Simulation summary

| crystal | symmetry | theory | remark | result |
|---|---|---|---|---|
| La2CuSi | Pmm2, orthorhombic | mBEEF | - | unit-cell volume (4 atoms) 94.64 Å³ |
| SiCO4 | C2, monoclinic | r2SCAN+rVV10 | - | unit-cell volume (Z = 26) 2162 Å³; volume per atom 13.86 Å³ |
| LiVPO5 | C2/m | GGA-PBEsol | - | unit-cell volume 425.5 Å³; number of atoms in the cell 32 |
| Rb2RhBr2F4 | I4/mmm, tetragonal | r2SCAN meta-GGA | - | unit-cell volume (Z = 2) 403.2 Å³ |
| Sc2As | P4/nmm | mBEEF | - | unit-cell volume 119.7 Å³; number of formula units Z 2 |
| ordered In0.8Al0.2N | Cm, monoclinic | r2SCAN meta-GGA | - | unit-cell volume 288.2 Å³; number of atoms in the cell 20; volume per atom 14.41 Å³ |
| dhcp Al | P63/mmc | optB88-vdW | - | unit-cell volume (4 atoms) 66.96 Å³; volume per atom 16.74 Å³ |
| LaWN3 | C2/m | GGA-PBEsol | - | unit-cell volume (20 atoms) 313.2 Å³ |
| Ta2NbN3 | P-6, hexagonal | MACE-MPA-0 (machine-learned potential) | - | unit-cell volume (6 atoms) 68.12 Å³ |
| hexagonal molybdenum disilicide | - | DFT-LDA | - | unit-cell volume 117.1 Å³; number of formula units Z 3 |
| B1 chromium nitride | - | DFT-LDA | not the ground state; doubtful | unit-cell volume (Z = 4) 64.29 Å³; volume per atom 8.036 Å³ |
| TaNb2W4Mo | R-3m, rhombohedral | HSE06 hybrid DFT | - | unit-cell volume (hexagonal axes, Z = 3) 393.4 Å³ |
| LiCs3BrICl2 | P4/mmm, tetragonal | PET-OMat-S (machine-learned potential) | - | unit-cell volume 368.1 Å³; number of formula units Z 1 |
| CdSnS2 | P4/mmm, tetragonal | LAK | - | unit-cell volume 94.76 Å³; number of atoms in the cell 4 |
| BiZnO2I | P4mm, tetragonal | r2SCAN+D4 | - | unit-cell volume 102.1 Å³; number of atoms in the cell 5 |
| Cs2RbRhF6 | R-3, rhombohedral | PET-MAD-S 1.6 (machine-learned potential) | doubtful | unit-cell volume (hexagonal axes) 591.4 Å³; number of formula units Z 3 |